First-principles data

- LiI2Br (space group P1): r2SCAN+rVV10 shifted to the HSE06 gap index of refraction at 589 nm along a principal axis tilted 31° from a 1.85, refractive index for 589 nm light polarised at an angle of 59° to the b-axis 2.74, n(589 nm) nearly ⊥ ab 3.83
- rhombohedral RbOsCl₆ (space group R-3m): r2SCAN+rVV10 shifted to the HSE06 gap ordinary refractive index at 589 nm 2.60, refractive index at 589 nm for light polarized along c 2.45
- monoclinic NaPb₂LaCl₈ (space group P2/m): r2SCAN shifted to the HSE06 gap + spin-orbit coupling RI at 589 nm (30° from the c axis) 1.92, index of refraction at 589 nm along a principal axis tilted 30° from a 1.95, refractive index n_b at 589 nm 1.97
- monoclinic C₂₀H₁₄BN (space group P2₁): r2SCAN+rVV10 shifted to the HSE06 gap index of refraction at 589 nm along a principal axis tilted 22° from a 1.70, refractive index n_b at 589 nm 2.08, RI at 589 nm (26° from the c axis) 2.73